DFT results

Crystal	Symmetry	Functional	Result
Ni2MoO5	I4_1/amd	r2SCAN+U	volume of the conventional unit cell (Z = 4) 407.4 Å³
ZrSe2	P42/nmc	GFN1-xTB (tight binding)	volume of the conventional unit cell (Z = 2) 143.1 Å³